Calculated properties

| formula | symmetry | method | G0W0 electron lifetime at 2 eV [fs] | inelastic mean free path of electrons at 2 eV from one-shot GW [nm] | inelastic mean free path of electrons at 5 eV from one-shot GW [nm] | G0W0 hole lifetime at 2 eV [fs] | hot-hole inelastic mean free path λ_h at 2 eV from one-shot GW [nm] |
|---|---|---|---|---|---|---|---|
| Ni3Cu4 | I4/mmm | G₀W₀@r2SCAN | 5.9 | 7.0 | 2.1 | 2.9 | 0.4 |